## monoclinic Hf4BN2 in C2/m, No. 12
r²SCAN results
energy width of the hyperbolic regime: 0.00 eV
CIE 1976 a,b chroma: 6
CIELAB L*: 75
a*: 4
CIE 1976 colour parameter b*: 5
plasma energy (minimum over polarisation directions): 2.89 eV